Calculated properties

Calculations on Ti$_{2}$CrRh$_{9}$ intermetallic (P4/mmm, No. 123) with DFT (r2SCAN) yield a magnetic moment per formula unit of 0.00 μB.